* Al4IrSr (Pmma): r²SCAN ε″ (interband, 0.5 eV) 16, ε″ (interband, 0.75 eV) 11, ε″ (interband, 1 eV) 12, ε″ (interband, 1.25 eV) 11, ε″ (interband, 1.5 eV) 14, ε″ (interband, 2 eV) 22